Simulation summary

Crystal & Space group & Functional & Result \\
\hline
ordered RaTe$_{0.25}$Se$_{0.75}$ & Pmmm & r2SCAN+rVV10 & E$_{hull}$ 18 meV atom⁻¹; cohesive energy 4.33 eV atom⁻¹; ρ 6.38 g/cm^3; formation energy with SOC -2.169 eV atom⁻¹ \\
TaNb4VC3 & P1 & DFT (r2SCAN) & N(E) within ~0.4 eV of E$_F$ 0.410 states/eV per atom \\